Simulation summary

According to r2SCAN+rVV10, Te3Se (space group C2/m, no. 12) has a plasma energy along the a direction of 7.09 eV, a plasma frequency for light polarized along b of 10.10 eV, a plasma frequency for light polarized along c of 8.18 eV and a plasma frequency maximized over polarization directions of 10.22 eV.

According to r2SCAN+U+rVV10, NiMn2Cl6 (space group C2/m) has a calculated energy band gap of 2.7 eV.

According to LDA, Ru2AuGa4 (space group I4/mmm, no. 139) has a DOS within ~0.2 eV of E_F of 0.523 states/eV per atom.

At the r2SCAN+rVV10 with HSE06 band edges level, the cubic BN(111)B/rhombohedral Ca2AsI(0001) interface shows a VBM of BN relative to Ca2AsI of -0.20 eV and a CBM of BN relative to Ca2AsI of 3.48 eV.